PBEsol gives cubic vanadium(III) fluoride in Pm-3m a net spin moment of 0.50 μB/atom.
r2SCAN gives monoclinic magnesium metaborate in C2/c (at 300 K) a lattice thermal conductivity κ_L in the a direction of 16 W/(m K), a κ_L,b of 20 W/(m K) and a c-axis lattice thermal conductivity of 30 W/(m K).
r2SCAN predicts that monoclinic AgAuSe4 in P2/c (at 300 K) has a lattice thermal conductivity κ_L in the a direction of 1.5 W/(m K), a κ_L,b of 0.80 W/(m K) and a c-axis lattice thermal conductivity of 2.0 W/(m K).
r2SCAN predicts that RuSe2 in Pnnm has an average QTAIM charge of Ru of 0.43 e and an average QTAIM charge of Se of -0.21 e.
r2SCAN gives rhombohedral Sr3Cu2Ga7 in R-3m an interband imaginary permittivity ε″ at 0.5 eV of 88, an interband imaginary permittivity ε″ at 0.75 eV of 51, an interband imaginary permittivity ε″ at 1 eV of 44, an interband imaginary permittivity ε″ at 1.25 eV of 32, an interband imaginary permittivity ε″ at 1.5 eV of 29 and an interband imaginary permittivity ε″ at 2 eV of 18.
r2SCAN predicts that tetragonal Ca2IrCu3Sn4 in P-4m2 has a theoretical energy gap including spin-orbit interaction of 0.00 eV.
r2SCAN+U gives orthorhombic CeU3O8 in Cmmm a degree of spin polarization of the current of 100 %.
r2SCAN gives cubic ScCo2Al in Fm-3m (remark: With all its spins parallel, the crystal lies 1.2 meV per spin above this order in r2SCAN, which is far less than in the model. So its spins don't follow the model, and none of these values can be relied on) a site-averaged Co spin moment m_s in atom-centred spheres of 0.67 Bohr magnetons.
r2SCAN gives tetragonal CoPd2Pt in P4mm a calculated density of 13.7 g cm⁻³.
r2SCAN predicts that ScPtAl in Pnma (remark: without LO-TO splitting) has a highest optical phonon frequency at Γ of 342 cm-1.
r2SCAN gives HfTi2Ni3PdAs4 in Pm a shear elastic modulus of 69.3 GPa, a Young's modulus E of 180 GPa, a Poisson's ratio (μ) of 0.30, a calculated density of 8.39 g cm⁻³, a bulk modulus of elasticity of 146 GPa and an elastic anisotropy (universal index) of 0.13.
r2SCAN with HSE06 band edges predicts that Li on Te's site in LiVO2(TeO3) in P212121 (in the growth that favours it most) has a defect formation energy with E_F halfway between the VBM and CBM of 3.27 eV.
r2SCAN gives the monoclinic Gd3BiO3(10-2) surface in C2/m a non-dissociative N2 adsorption energy with the r2SCAN functional of -0.91 eV.
HSE06+D3 gives PbBi7O8Cl8 in P4mm a net spin moment of 0.00 μB/atom.
r2SCAN predicts that Y2Pd3Zn in P63/mmc has a minimum palladium–zinc bond distance d_min of 2.63 Å and a minimum yttrium–palladium bond distance d_min of 2.99 Å.
r2SCAN gives HgBeS2 in Cm a high-frequency dielectric constant ε_∞ of 6.72, an ionic dielectric constant ε_ion of 7.72, a refractive index of 2.59, an optical anisotropy Δn of 0.175, a reflectivity below the band gap of 0.196 and a high-frequency polarizability α_∞ of 12.1 Å³ per formula unit.
mBEEF gives monoclinic Tl2PdHgBr6 in C2/m (on the lattice of Tl2PdHgCl6) a theoretical electronic band gap of 1.27 eV.
r2SCAN predicts that orthorhombic V3C in Pnma has an average QTAIM charge of V of 0.64 e and an average QTAIM charge of C of -1.92 e.
r2SCAN+rVV10 gives rhombohedral Ba2RhPt in R3m a perceptual lightness L* of 71, an a* value of 0.00, a b* value of 0.00 and a C* value in CIELAB color space of 0.00.
r2SCAN predicts that cubic Fr2AgPbF6 in Fm-3m has a volume per atom of 20.0 Å^3/atom.
r2SCAN predicts that monoclinic CePt2In2 in P2_1/m has a number of electrons in occupied 5d states per Ce atom of 2.2, a mean energy of the filled cerium 5d states measured from the Fermi level of -2.96 eV, a number of electrons in occupied 4f states per Ce atom of 1.2, a mean energy of the filled cerium 4f states measured from the Fermi level of -0.34 eV, a number of electrons in occupied 5d states per Pt atom of 9.0 and a mean energy of the filled platinum 5d states measured from the Fermi level of -3.31 eV.
r2SCAN+rVV10 gives monoclinic Li2PaI8 in C2/m a formation energy of -0.98 eV/atom.
r2SCAN gives tetragonal CaRh2B2N in I4/mmm an average Bader volume per Ca atom of 12.2 Å3, an average Bader volume per Rh atom of 17.1 Å3, an average Bader volume per B atom of 5.5 Å3 and an average Bader volume per N atom of 14.8 Å3.
r2SCAN+U+rVV10 predicts that CsErMnBr6 in P312 has a formation energy of -1.82 eV/atom.